DFT results

Formula  Symmetry  Case  Method  Remark  Result
Mn2CoS2O4  Cm  -1.6% axial strain in the [010] direction  r²SCAN+rVV10  -  electronic density of states near the Fermi level (within about 0.2 eV) 0.269 states/eV per atom; spin polarisation near the Fermi level -45.90 %; max. atomic spin moment ms 2.713 Bohr magnetons; elastic strain energy 2.037 meV per atom; uniaxial stress (tension positive) -3.240 GPa
NbBrCl  P3m1  on the lattice of VBrCl  rVV10  doubtful: a missing or small moment may come from starting with too little spin, or none  electronic density of states near the Fermi level (within about 0.2 eV) 0.838 states/eV per atom; Fermi velocity averaged over the Fermi surface 3.824 10⁵ m/s